Computed values

CoIrGeSi$_3$ (R3m) by rVV10 (remark: doubtful: it includes the strain energy of another functional's geometry) => heat of formation -0.2 eV atom⁻¹
Ca4Sc7HfZr4AsS23 (P1) by r2SCAN+rVV10 => Young modulus 82 GPa
NaAlSiO$_4$ (P2$_1$3), negative charge carriers (e⁻) by HSE06 with spin–orbit coupling => maximum PF/τ at room temperature 3.0 ×10¹⁰ W/(m K² s), maximum PF/τ at 600 K 8.3 ×10¹⁰ W/(m K² s), maximum PF/τ at 900 K 16 ×10¹⁰ W/(m K² s)
SrIrTeO$_6$ (P312) by r2SCAN meta-GGA => vibrational free energy at 50 K 68 meV per atom, vibrational free energy at 100 K 66 meV per atom, vibrational free energy at 200 K 56 meV per atom, vibrational free energy at 298 K 39 meV per atom, vibrational free energy at 600 K -49 meV per atom, vibrational free energy at 1000 K -220 meV per atom
strontium tin oxide (SrSnO$_3$) (Imma), $\mathrm{V_{Sn}}$ defect by HSE06 hybrid DFT (remark: further charges may be stable; The perfect crystal gains by a distortion that a defect or a carrier set off in another calculation, so it is probably unstable at 0 K, and these numbers are for the undistorted form) => transition level ε(+3/+2) measured from the VBM 1.08 eV, transition level ε(+3/+2) measured down from the CBM 2.39 eV, transition level ε(+2/0) measured from the VBM 1.28 eV, transition level ε(+2/0) measured down from the CBM 2.19 eV
Pd8SbTe2 (C2/m) by r2SCAN meta-GGA => average volume of palladium atoms by Bader partitioning 16.4 Å^3, average volume of antimony atoms by Bader partitioning 17.4 Å^3, average volume of tellurium atoms by Bader partitioning 20.4 Å^3
intermetallic Co$_2$AgZn$_9$ (P4/mmm) by r2SCAN meta-GGA => Co 3d partial density of states at the Fermi level per eV per Co atom 0.77, Ag 4d partial density of states at the Fermi level per eV per Ag atom 0.026, Zn 3d partial density of states at the Fermi level per eV per Zn atom 0.006
tetragonal ZnSnAs$_2$(100) on tetragonal AlGaAs$_2$(001) [zincblende (100)], coincidence cell 4 by r2SCAN+rVV10 => smallest atom-to-atom distance between the two slabs 2.40 Å
zinc nickel oxide (ZnNi$_9$O$_{10}$) (P$\bar{1}$) by r2SCAN+U+rVV10 => elastic shear modulus 106 GPa, Young modulus 273 GPa
strontium vanadium oxide (Sr$_3$VO$_6$) (P$\bar{1}$) by r2SCAN meta-GGA => magnetization M 0.1 μB per atom
digold trioxide (Au$_2$O$_3$) (Fdd2), $\mathrm{Cu_{i}}$ defect by r2SCAN with HSE06 band edges => number of unpaired electrons in the +2 charge state 1, number of unpaired electrons in the +1 charge state 0.00, number of unpaired electrons in the 0 charge state 1
sodium lanthanum neptunium telluride (Na$_4$La$_3$NpTe$_8$) (R$\bar{3}$m) by r2SCAN+rVV10 => cell volume per atom 34 Å³ per atom
beta-AgVO3 (Cm), Ag-site Tm, 2a position with (x, y, z) = (0.3, 0, 0.91) by r2SCAN with HSE06 band edges (remark: further charges may be stable; 4f levels left out) => transition level ε(+2/+1) measured from the VBM 1.96 eV, transition level ε(+2/+1) measured down from the CBM 0.90 eV, transition level ε(+1/0) measured from the VBM 2.11 eV, transition level ε(+1/0) measured down from the CBM 0.74 eV
intermetallic Rh$_2$VSn (I4/mmm) by r2SCAN meta-GGA => magnetization M 0.0 μB per atom
Sr6Pd2PtN (P21/c) by r2SCAN meta-GGA => nearest-neighbour bond length d(Sr–N) 2.60 Å, nearest-neighbour bond length d(Sr–Pt) 2.98 Å, nearest-neighbour bond length d(Sr–Pd) 3.07 Å
palladium tin phosphide (Pd$_5$SnP) (P4/mmm) by r2SCAN meta-GGA => reflectivity (450 nm) 54 %, reflectivity (550 nm) 60 %, reflectivity (633 nm) 60 %, reflectivity (650 nm) 59 %